First-principles data

Calculations on TaFe2Pt (I-4m2) with HSEsol yield a total spin moment of 4.52 μB per formula unit. Calculations on orthorhombic LaAcGa₂O₆ (Imm2) with r2SCAN meta-GGA yield a total magnetization of 0.00 μB per formula unit. With HSE06 hybrid DFT, we obtain for CuMn2InS4 (I-42m) a net magnetic moment of 0.00 μB per formula unit. With vdW-DF2, we obtain for rock-salt EuS (Fm3̄m) a magnetic moment per formula unit of 6.99 μB. Calculations on orthorhombic Cs₃BaCa₂Bi₃ (Pmmn) with r2SCAN+rVV10 yield a net magnetic moment of 0.00 μB per formula unit. Calculations on V3FeO6 (R3) with BEEF-vdW yield a magnetic moment of 8.34 μB per formula unit. Calculations on tetragonal MnHfF₈ (P4₂/mmc) with r2SCAN meta-GGA (remark: the magnetic order is undecided) yield a total magnetic moment of 0.00 μB per formula unit. With r2SCAN+rVV10, we obtain for tetragonal CdIn₂GeN₄ (I4̄2m) a magnetic moment of 0.00 μB/formula unit. With r2SCAN meta-GGA, we obtain for trigonal Sr₁₉V₁₂O₄₉ (P3) a total magnetic moment per formula unit of 0.00 μB. With DFT (PBE), we obtain for Nb2Bi (I4/mmm) a magnetic moment per formula unit of 0.00 μB. With r2SCAN meta-GGA, we obtain for orthorhombic CaLaGa₃O₇ (Cmm2) a total spin moment per formula unit of 0.00 μB. Calculations on K2La2MnO5 (R3m) with r2SCAN meta-GGA yield a total magnetic moment per formula unit of 0.00 μB. Calculations on CaNb3O6 (Immm) with r2SCAN meta-GGA yield a total spin moment per formula unit of 0.00 μB. With AM05, we obtain for cubic MnCo₂ (Fd3̄m) a total magnetic moment of 6.84 μB per formula unit. With PBEsol+SOC, we obtain for cubic TiMn₂Sb (Fm3̄m) a net moment of 0.93 μB/formula unit. Calculations on cubic CuBe₂B (Fm3̄m) with r2SCAN meta-GGA yield a net magnetic moment of 0.00 μB per formula unit. With r2SCAN meta-GGA, we obtain for orthorhombic Pr₂Co₂SnC (Immm) (remark: 4f moments left out) a net magnetic moment of 0.00 μB/formula unit. Calculations on monoclinic CdMn₅Te₆ (C2/m) with LAK (remark: another spin order may be lower) yield a total magnetic moment per formula unit of 23.30 μB. With DFT (PBE), we obtain for orthorhombic Na₈LiTe (Cmcm) a net magnetic moment of 0.00 μB per formula unit. With revPBE, we obtain for Fe3Al2Si4 (Cmcm) a net moment of 0.00 μB/formula unit. Calculations on hexagonal Ti₂WB₆ (P6/mmm) with r2SCAN meta-GGA yield a magnetic moment of 0.00 μB per formula unit. With revPBE, we obtain for HgCr2S4 (Fd-3m) a magnetic moment of 6.00 μB per formula unit. With DFT-LDA, we obtain for cubic TiRhCoPb (F4̄3m) (remark: not the ground state) a total spin moment per formula unit of 1.42 μB. Calculations on tetragonal MoCuAl₂ (P4/mmm) with WC yield a net magnetic moment of 0.33 μB per formula unit. With r2SCAN+D3, we obtain for LaSb3F12 (R3m) a net magnetic moment of 0.00 μB per formula unit. Calculations on orthorhombic RuAsP (Pmn2₁) with r2SCAN meta-GGA yield a total magnetic moment per formula unit of 0.00 μB. Calculations on rhombohedral MgPt₄Ga₄ (R3̄m) with r2SCAN meta-GGA yield a net moment of 0.00 μB/formula unit. With r2SCAN+rVV10, we obtain for RbNdTe4 (P4/nbm) (remark: 4f moments left out) a magnetic moment of 0.00 μB per formula unit. Calculations on cubic FeIr₃ (Pm3̄m) with WC (remark: other calculations of this phase find no net moment) yield a magnetic moment of 3.11 μB/formula unit. Calculations on trigonal TiZnSn₆ (P3) with r2SCAN meta-GGA yield a total magnetic moment of 0.15 μB/formula unit. Calculations on hexagonal CrVSe₂Te₂ (P6̄m2) with DFT (PBE) (remark: another spin order may be lower) yield a magnetic moment per formula unit of 2.15 μB. Calculations on triclinic Zr₇ReO₁₆ (P1) with r2SCAN meta-GGA yield a net magnetic moment of 0.00 μB/formula unit.